[r²SCAN] ZnAgLa in Imm2, orthorhombic: ρλ product along the least favorable axis = 27.3 ×10⁻¹⁶ Ω m²
[r²SCAN] Ir3RhLa2Si4 in P-4m2, tetragonal: ρλ product along the least favorable axis = 36.3 ×10⁻¹⁶ Ω m²
[r²SCAN] DyCoSn2 in P-1: ρλ product along the least favorable axis = 102 ×10⁻¹⁶ Ω m²
[r²SCAN] Rh12CoMn3 in P4/mmm, tetragonal: ρλ product along the least favorable axis = 11.6 ×10⁻¹⁶ Ω m², current spin polarization = 1 %
[r2SCAN+rVV10] SnAuLaS in R-3m, rhombohedral: ρλ product along the least favorable axis = 624 ×10⁻¹⁶ Ω m²
[r²SCAN] Zn4AgTi3 in Pmmm, orthorhombic: ρλ product along the least favorable axis = 31.8 ×10⁻¹⁶ Ω m²
[r²SCAN] La3Zn3In2 in Cmcm: ρλ product along the least favorable axis = 34.1 ×10⁻¹⁶ Ω m²
[r²SCAN] Al5Ag4Ca2 in Immm, orthorhombic: ρλ product along the least favorable axis = 28.9 ×10⁻¹⁶ Ω m²
[r²SCAN] SnRuY2C in P4/mmm, tetragonal: ρλ product along the least favorable axis = 15.1 ×10⁻¹⁶ Ω m²
[r²SCAN] AuMgSr in P-62m, hexagonal: ρλ product along the least favorable axis = 21.5 ×10⁻¹⁶ Ω m²
[r²SCAN] Ti3C2S in P63/mmc, hexagonal: ρλ product along the least favorable axis = 39.2 ×10⁻¹⁶ Ω m²
[r²SCAN] AlIr2Sc4 in R-3m, rhombohedral: ρλ product along the least favorable axis = 19.8 ×10⁻¹⁶ Ω m²
[r²SCAN] PdMg11Ca in C2/m, monoclinic: ρλ product along the least favorable axis = 14.2 ×10⁻¹⁶ Ω m²
[r²SCAN] Hf in Cmcm, orthorhombic: ρλ product along the least favorable axis = 16.6 ×10⁻¹⁶ Ω m²
[r²SCAN] Ga2Sr3SbO9 in P-3m1, trigonal: ρλ product along the least favorable axis = 798 ×10⁻¹⁶ Ω m²
[r²SCAN] PtPdCa2Ge4 in Amm2, orthorhombic: ρλ product along the least favorable axis = 19.4 ×10⁻¹⁶ Ω m²
[r²SCAN] YAgSn in P63mc: ρλ product along the least favorable axis = 148 ×10⁻¹⁶ Ω m²
[r²SCAN] RuSc3Ge3 in C2/m, monoclinic: ρλ product along the least favorable axis = 37.8 ×10⁻¹⁶ Ω m²
[r²SCAN] GaRuLa in Pnma, orthorhombic: ρλ product along the least favorable axis = 28.1 ×10⁻¹⁶ Ω m²
[r²SCAN] Zn4Rh5Mg in P4/mmm, tetragonal: ρλ product along the least favorable axis = 11.0 ×10⁻¹⁶ Ω m²
[r²SCAN] Hf5MgN6 in C2/m, monoclinic: ρλ product along the least favorable axis = 16.6 ×10⁻¹⁶ Ω m²
[r²SCAN] In6YLa in P4/mmm, tetragonal: ρλ product along the least favorable axis = 13.0 ×10⁻¹⁶ Ω m²
[r²SCAN] Sc3TiAl4 in P4/mmm: ρλ product along the least favorable axis = 29.1 ×10⁻¹⁶ Ω m², current spin polarization = -9 %
[r²SCAN] ZrRhSi in Pnma: ρλ product along the least favorable axis = 23.9 ×10⁻¹⁶ Ω m²